compound & symmetry & theory & remark & result \\
\hline
HfNbC$_{2}$ & R$\bar{3}$m & r2SCAN+rVV10 & - & cell volume (hexagonal axes) 141.0 Å³; number of formula units Z 3 \\
Nb$_{2}$InC MAX phase & - & GGA-PBEsol & - & unit cell volume (Z = 2) 123.8 Å³; volume per atom 15.47 Å³ \\
RbIF$_{4}$ & I4/mcm & r²SCAN & - & conventional cell volume (Z = 4) 505.2 Å³ \\
L12 LiAl$_{3}$ & - & GGA-PBEsol & - & unit cell volume (Z = 1) 64.06 Å³; volume per atom 16.02 Å³ \\
Cs$_{2}$SnF$_{4}$I$_{2}$ & I4/mmm & GGA-PBEsol & - & unit cell volume (Z = 2) 518.0 Å³; volume per atom 28.78 Å³ \\
Nb3S4 & P63/m & r²SCAN & - & unit-cell volume (14 atoms) 272.9 Å³ \\
NbMoS$_{4}$ & P$\bar{6}$m2 & GFN1-xTB (tight binding) & - & volume of the unit cell 102.3 Å³; number of atoms in the cell 6 \\
K$_{2}$MnHgCl$_{6}$ & P$\bar{1}$ & GGA-PBEsol & not the ground state & unit cell volume (Z = 1) 254.5 Å³ \\
SrCu$_{2}$Sn$_{2}$Bi$_{4}$ & P1 & r²SCAN & - & cell volume V 2151 Å³; number of formula units Z 8; volume per atom 29.88 Å³ \\
EuIr$_{2}$Ge$_{2}$ & I4/mmm & r²SCAN & - & volume of the conventional unit cell 183.4 Å³; number of formula units Z 2; volume per atom 18.34 Å³ \\
HfZrN$_{2}$ & C2/m & LDA & - & unit cell volume 273.7 Å³; number of formula units Z 6; volume per atom 11.40 Å³ \\
SrGa$_{2}$O$_{4}$ & C2 & GGA-PBEsol & - & cell volume 403.4 Å³; number of formula units Z 4 \\
Sr$_{2}$NbTiO$_{6}$ & P4/mmm & GGA-PBE & - & volume of the unit cell (10 atoms) 129.1 Å³ \\
HfNi$_{6}$Ge$_{6}$ & P6/mmm & PET-OMat-S (machine-learned potential) & - & conventional cell volume (Z = 1) 176.2 Å³ \\
YSbSi$_{2}$Se$_{6}$ & R3 & rev-vdW-DF2 & - & unit cell volume (hexagonal axes, Z = 3) 797.4 Å³ \\
MnAl$_{5}$ & P6$_{3}$22 & PET-OMat-S (machine-learned potential) & - & volume of the conventional unit cell 173.0 Å³; number of atoms in the cell 12 \\